Compound & Symmetry & System & Functional & Result \\
\hline
antiperovskite Ca$_{3}$BiN & Pm$\bar{3}$m, no. 221 & O atom occupying a Bi lattice site & r2SCAN with HSE06 band edges & zero-phonon line for hole capture in charge state 0 0.57 eV; relaxation energy for hole capture in charge state 0 0.39 eV; mean phonon energy ħω for hole capture at q = 0 35 meV; HR factor S, lower limit (h⁺ capture, charge state 0) 11.1; classical NMP hole-capture barrier (initial charge state 0) 0.02 eV \\
InGaSb$_{2}$(100) [zincblende (110)] on top of SnO$_{2}$(110) & - & - & r2SCAN+rVV10 with HSE06 band edges & valence band offset of InGaSb$_{2}$ with respect to SnO$_{2}$ 3.07 eV; conduction band offset of InGaSb$_{2}$ with respect to SnO$_{2}$ 0.33 eV \\
C$_{5}$H$_{9}$FN$_{2}$O$_{3}$ & P2$_{1}$2$_{1}$2$_{1}$, no. 19 & - & r2SCAN+rVV10 & effective hole mass parallel to a 4.7 m0; hole eff. mass (b direction) 7.1 m0 \\
Y$_{8}$CP$_{3}$Te$_{4}$ & R$\bar{3}$m, no. 166 & - & r2SCAN+rVV10 & density of electronic states at ε$_{F}$ 0.35 per eV per atom \\
Ag$_{2}$Sb & C2/m, no. 12 & 121Sb Mössbauer spectrum & DFT-r2SCAN & Sb Mössbauer isomer shift with respect to InSb -2.64 mm/s; quadrupolar coupling constant at the Sb nucleus -3.64 mm/s; EFG V$_{zz}$ (Sb) 8.29 ×10²¹ V/m²; Sb-site field-gradient asymmetry parameter 0.50 \\
Sr3LaMn4O12 & Im-3m & - & DFT-HSE06 & largest sphere-integrated Mn moment magnitude 2.84 μ_B \\
CsNaSn$_{2}$Br$_{6}$ & R3, no. 146 & - & r2SCAN+rVV10 & d$_{NN}$(Sn–Br) 2.77 angstrom; d$_{NN}$(Na–Br) 3.01 angstrom; d$_{NN}$(Cs–Br) 3.56 angstrom \\
SrCaS$_{2}$O$_{8}$ & R$\bar{3}$, no. 148 & - & SevenNet-l3i5 (machine-learned potential) & modulus of rigidity (Hill average) 21.39 GPa; VRH Young's modulus 55.77 GPa; C$_{11}$ 79.67 GPa; C$_{12}$ 43.12 GPa; C$_{13}$ 33.33 GPa; C$_{33}$ 57.13 GPa \\